Calculated properties

Compound	Space group	Case	Theory	Remark	Result
orthorhombic ZnInAlO<sub>4</sub>	Cmcm	600 K	DFT-r2SCAN	-	cubic-to-harmonic force ratio in percent at classical thermal displacements 23; 4ph percentage of the scattering rate of heat-carrying modes 13; percent of lattice heat conduction due to interband phonon tunneling 7
tetragonal InAlP<sub>2</sub>	I-42d	600 K	DFT-r2SCAN	-	cubic-to-harmonic force ratio in percent at classical thermal displacements 23; 4ph percentage of the scattering rate of heat-carrying modes 14; percent of lattice heat conduction due to interband phonon tunneling 1
zabuyelite (Li2CO3)	C2/c	at 300 K	DFT-r2SCAN	-	cubic-to-harmonic force ratio in percent at classical thermal displacements 14
hexagonal Ba<sub>2</sub>Ag<sub>2</sub>SbP	P-6m2	300 K	r²SCAN+rVV10	These force constants put the top of the spectrum at 240 cm⁻¹, where frozen waves give 228, so the fit is doubtful	cubic-to-harmonic force ratio in percent at classical thermal displacements 21; 4ph percentage of the scattering rate of heat-carrying modes 13; percent of lattice heat conduction due to interband phonon tunneling 3
monoclinic MnPtS<sub>4</sub>	C2/m	300 K	r²SCAN+rVV10	-	cubic-to-harmonic force ratio in percent at classical thermal displacements 15; 4ph percentage of the scattering rate of heat-carrying modes 7; percent of lattice heat conduction due to interband phonon tunneling 0.00
trigonal Mg<sub>3</sub>Sb<sub>2</sub>	-	300 K	r²SCAN+rVV10	-	cubic-to-harmonic force ratio in percent at classical thermal displacements 23; 4ph percentage of the scattering rate of heat-carrying modes 13; percent of lattice heat conduction due to interband phonon tunneling 9
tetragonal BeSe	P4<sub>2</sub>/mnm	600 K	DFT-r2SCAN	-	cubic-to-harmonic force ratio in percent at classical thermal displacements 25; 4ph percentage of the scattering rate of heat-carrying modes 13; percent of lattice heat conduction due to interband phonon tunneling 1
fluorite-type AuIn<sub>2</sub>	-	300 K	DFT-r2SCAN	-	cubic-to-harmonic force ratio in percent at classical thermal displacements 27; 4ph percentage of the scattering rate of heat-carrying modes 14; percent of lattice heat conduction due to interband phonon tunneling 3